Simulation summary

formula & symmetry & method & electronic specific-heat coefficient γ [mJ/(mol K²)] \\
\hline
Ru2GaAl & Fm-3m & PBEsol+DMFT & 9.812 \\